| formula | space group | theory | result |
|---|---|---|---|
| triclinic C12H12Cl4N2O2U | #2 | r²SCAN+rVV10 | density-of-states mass of conduction electrons 20 m0; effective conduction band density of states (300 K) 2.3e+21 cm⁻³; gap to the next-higher conduction band 0.01 eV; m_h* 2.7 m0; hole density-of-states effective mass 7.1 m0; effective density of states at the valence band edge at 300 K 4.8e+20 cm⁻³ |
| monoclinic (N2H6)(H2PO4)2 | #14 | r²SCAN+rVV10 | density-of-states mass of conduction electrons 0.74 m0; effective conduction band density of states (300 K) 1.6e+19 cm⁻³; gap to the next-higher conduction band 0.73 eV; m_h* 15 m0; hole density-of-states effective mass 18 m0; effective density of states at the valence band edge at 300 K 2e+21 cm⁻³ |
| trigonal W3MoSe2S6 | #156 | r²SCAN+rVV10 | density-of-states mass of conduction electrons 1.3 m0; effective conduction band density of states (300 K) 3.7e+19 cm⁻³; gap to the next-higher conduction band 0.34 eV; m_h* 0.85 m0; hole density-of-states effective mass 0.92 m0; effective density of states at the valence band edge at 300 K 2.2e+19 cm⁻³ |
| orthorhombic Ba2PoF8 | #44 | r2SCAN meta-GGA | density-of-states mass of conduction electrons 5.6 m0; effective conduction band density of states (300 K) 3.3e+20 cm⁻³; gap to the next-higher conduction band 1.13 eV; m_h* 3.8 m0; hole density-of-states effective mass 6.0 m0; effective density of states at the valence band edge at 300 K 3.6e+20 cm⁻³ |
| CsMgRhCl6 | P312 | r²SCAN+rVV10 | density-of-states mass of conduction electrons 14 m0; effective conduction band density of states (300 K) 1.4e+21 cm⁻³; gap to the next-higher conduction band 0.02 eV; m_h* 13 m0; hole density-of-states effective mass 15 m0; effective density of states at the valence band edge at 300 K 1.4e+21 cm⁻³ |
| MnWO4 | C2/c | r²SCAN+U | density-of-states mass of conduction electrons 10 m0; effective conduction band density of states (300 K) 8.1e+20 cm⁻³; energy of the next same-spin conduction band above the lowest conduction band 0.04 eV; m_h* 2.3 m0; hole density-of-states effective mass 4.4 m0; effective density of states at the valence band edge at 300 K 2.3e+20 cm⁻³ |
| Sr2Pa2O5Se2 | I4/mmm | r2SCAN meta-GGA | density-of-states mass of conduction electrons 8.7 m0; effective conduction band density of states (300 K) 6.4e+20 cm⁻³; gap to the next-higher conduction band 0.06 eV; m_h* 1.1 m0; hole density-of-states effective mass 3.5 m0; effective density of states at the valence band edge at 300 K 1.7e+20 cm⁻³ |
| monoclinic B4TeO8 | #15 | r2SCAN meta-GGA | density-of-states mass of conduction electrons 12 m0; effective conduction band density of states (300 K) 1e+21 cm⁻³; gap to the next-higher conduction band 0.00 eV; m_h* 2.6 m0; hole density-of-states effective mass 4.5 m0; effective density of states at the valence band edge at 300 K 2.4e+20 cm⁻³ |
| Na3Sn2TaSe6 | C2/m | r²SCAN+rVV10 | density-of-states mass of conduction electrons 4.0 m0; effective conduction band density of states (300 K) 2e+20 cm⁻³; gap to the next-higher conduction band 0.06 eV; m_h* 0.16 m0; hole density-of-states effective mass 0.42 m0; effective density of states at the valence band edge at 300 K 6.9e+18 cm⁻³ |
| rhombohedral PtBr | #166 | r²SCAN+rVV10 | density-of-states mass of conduction electrons 2.1 m0; effective conduction band density of states (300 K) 7.7e+19 cm⁻³; gap to the next-higher conduction band 1.42 eV; m_h* 0.38 m0; hole density-of-states effective mass 0.35 m0; effective density of states at the valence band edge at 300 K 5.3e+18 cm⁻³ |
| orthorhombic Zr2IBr5 | #38 | r²SCAN+rVV10 | density-of-states mass of conduction electrons 2.9 m0; effective conduction band density of states (300 K) 1.2e+20 cm⁻³; gap to the next-higher conduction band 0.22 eV; m_h* 0.29 m0; hole density-of-states effective mass 3.1 m0; effective density of states at the valence band edge at 300 K 1.4e+20 cm⁻³ |
| monoclinic RbYCl4 | #15 | r²SCAN+rVV10 | density-of-states mass of conduction electrons 5.6 m0; effective conduction band density of states (300 K) 3.3e+20 cm⁻³; gap to the next-higher conduction band 0.11 eV; m_h* 3.7 m0; hole density-of-states effective mass 4.3 m0; effective density of states at the valence band edge at 300 K 2.3e+20 cm⁻³ |
| tetragonal RbLi2SbS4 | #121 | r²SCAN+rVV10 | density-of-states mass of conduction electrons 0.71 m0; effective conduction band density of states (300 K) 1.5e+19 cm⁻³; gap to the next-higher conduction band 1.67 eV; m_h* 2.8 m0; hole density-of-states effective mass 4.3 m0; effective density of states at the valence band edge at 300 K 2.3e+20 cm⁻³ |
| orthorhombic Cs2Cu2ZrSe4 | #21 | r²SCAN+rVV10 | density-of-states mass of conduction electrons 0.66 m0; effective conduction band density of states (300 K) 1.4e+19 cm⁻³; gap to the next-higher conduction band 0.45 eV; m_h* 3.1 m0; hole density-of-states effective mass 5.4 m0; effective density of states at the valence band edge at 300 K 3.1e+20 cm⁻³ |
| monoclinic K3Ba2PaO6 | #12 | r2SCAN meta-GGA | density-of-states mass of conduction electrons 9.0 m0; effective conduction band density of states (300 K) 6.8e+20 cm⁻³; gap to the next-higher conduction band 0.37 eV; m_h* 4.2 m0; hole density-of-states effective mass 8.3 m0; effective density of states at the valence band edge at 300 K 6.1e+20 cm⁻³ |
| monoclinic (NH4)2Mn(SO4)F3 | #14 | r²SCAN+U+rVV10 | density-of-states mass of conduction electrons 18 m0; effective conduction band density of states (300 K) 1.9e+21 cm⁻³; energy of the next same-spin conduction band above the lowest conduction band 0.00 eV; m_h* 8.0 m0; hole density-of-states effective mass 7.3 m0; effective density of states at the valence band edge at 300 K 4.9e+20 cm⁻³ |
| triclinic C12H11CuIN3S2 | #2 | r²SCAN+rVV10 | density-of-states mass of conduction electrons 7.6 m0; effective conduction band density of states (300 K) 5.2e+20 cm⁻³; gap to the next-higher conduction band 0.10 eV; hole density-of-states effective mass 18 m0; effective density of states at the valence band edge at 300 K 1.9e+21 cm⁻³; ΔE(VB1–VB2) 0.11 eV |
| monoclinic Na2MgUSe4 | #10 | r²SCAN+rVV10 | density-of-states mass of conduction electrons 3.1 m0; effective conduction band density of states (300 K) 1.4e+20 cm⁻³; energy of the next same-spin conduction band above the lowest conduction band 0.21 eV; energy distance to the bottom of the conduction band of opposite spin 0.93 eV; m_h* 1.6 m0; hole density-of-states effective mass 4.2 m0 |
| monoclinic Na2Al2Se3S | #5 | r²SCAN+rVV10 | density-of-states mass of conduction electrons 0.25 m0; effective conduction band density of states (300 K) 3.2e+18 cm⁻³; gap to the next-higher conduction band 0.52 eV; m_h* 1.2 m0; hole density-of-states effective mass 1.5 m0; effective density of states at the valence band edge at 300 K 4.8e+19 cm⁻³ |
| orthorhombic SrCaMgSbP | #36 | r²SCAN+rVV10 | density-of-states mass of conduction electrons 0.51 m0; effective conduction band density of states (300 K) 9.1e+18 cm⁻³; gap to the next-higher conduction band 0.81 eV; m_h* 0.62 m0; hole density-of-states effective mass 0.96 m0; effective density of states at the valence band edge at 300 K 2.3e+19 cm⁻³ |
| orthorhombic Sr2BiF | #64 | r²SCAN+rVV10 | density-of-states mass of conduction electrons 0.17 m0; effective conduction band density of states (300 K) 1.7e+18 cm⁻³; gap to the next-higher conduction band 0.50 eV; m_h* 0.32 m0; hole density-of-states effective mass 0.37 m0; effective density of states at the valence band edge at 300 K 5.7e+18 cm⁻³ |
| monoclinic Bi4HgS7 | #8 | r²SCAN+rVV10 | density-of-states mass of conduction electrons 0.46 m0; effective conduction band density of states (300 K) 7.8e+18 cm⁻³; gap to the next-higher conduction band 0.39 eV; m_h* 0.58 m0; hole density-of-states effective mass 0.87 m0; effective density of states at the valence band edge at 300 K 2.1e+19 cm⁻³ |
| monoclinic Cu2ScO4 | #15 | r2SCAN meta-GGA | density-of-states mass of conduction electrons 2.0 m0; effective conduction band density of states (300 K) 7.2e+19 cm⁻³; energy of the next same-spin conduction band above the lowest conduction band 0.19 eV; m_h* 15 m0; hole density-of-states effective mass 20 m0; effective density of states at the valence band edge at 300 K 2.3e+21 cm⁻³ |
| triclinic NH4BeCl3 | #1 | r²SCAN+rVV10 | density-of-states mass of conduction electrons 0.46 m0; effective conduction band density of states (300 K) 7.9e+18 cm⁻³; gap to the next-higher conduction band 1.08 eV; m_h* 11 m0; hole density-of-states effective mass 7.3 m0; effective density of states at the valence band edge at 300 K 5e+20 cm⁻³ |